DFT results

Calculations on SrMoSbO6 (P-31c) (temp. 300 K) with r2SCAN+U yield a frequency at 50% cumulative lattice thermal conductivity of 57 cm^-1 and a frequency at 90% cumulative lattice thermal conductivity of 169 cm^-1.
With DFT (LDA), we obtain for a (110)-oriented Ag2SiAs2 surface (I-42d) (d_slab = 9.6 Å) (remark: doubtful: it includes the strain energy of another functional's geometry) an E_surf of 0.60 J m-2.